Computed values

We ran DFT-r2SCAN on HgBeSe2 (Pna21) and found that its bulk modulus B_0 is 63 GPa.
We ran DFT-r2SCAN on CuAl3P2Te2 (P-4m2) and found that its net magnetization is 0.00 μB per atom.
We ran DFT-r2SCAN on Sc4Au3Ge (R-3m) and found that its number of 4p electrons per germanium atom in filled states is 3.5 and its mean energy of the filled germanium 4p states measured from the Fermi level is -2.64 eV.
We ran r2SCAN+U on the (010) surface of CaVO3 (P-1) (ending in O over Ca) and found that its sphere-integrated magnetic moment of the topmost vanadium atoms is 0.71 μ_B.
When RbPbNpCl6 (P-31c) is calculated with r2SCAN+U, the number of 5f electrons per neptunium atom in filled states is 4.2, the occupied Np 5f band center relative to the valence band maximum is -0.27 eV, the number of 3p electrons per chlorine atom in filled states is 5.5 and the occupied Cl 3p band center relative to the valence band maximum is -3.13 eV.
We ran DFT-r2SCAN on AgGaSeS (I212121) and found that its bulk modulus B_0 is 61 GPa.
When C3H10N2O2 (Pna21) is calculated with r2SCAN+rVV10 shifted to the HSE06 gap, the n_∞ is 1.52, the electronic contribution to the dielectric constant is 2.30, the n at 589 nm is 1.53, the zero-frequency electronic birefringence Δn(0) is 0.091, the birefringence Δn at 589 nm is 0.096 and the constringence is 62.
We ran r2SCAN+U+rVV10 on RbMgMnBr5 (C2/c) and found that its average spin moment per Mn atom including induced moments is 5 μ_B.
We ran r2SCAN+rVV10 on Ba2AuTe2F2 (P-4m2) and found that its position of the reflectivity dip is 600 nm and its reflectivity at the bottom of the spectral dip is 15 %.
When Li_Al in Li3AlN2 (Ia-3) is calculated with DFT-HSE06, the trap level E_t − E_v (0/−) is 1.00 eV, the trap depth E_c − E_t (0/−) is 3.15 eV, the trap level E_t − E_v (−/2−) is 1.51 eV and the trap depth E_c − E_t (−/2−) is 2.64 eV.
When HgNpSnCl6 (P312) is calculated with DFT-HSE06, the theoretical min. direct gap is 1.52 eV.
When Ba4CuAuBi2 (P4/mmm) is calculated with DFT-PBEsol, the bulk modulus B_0 is 33 GPa.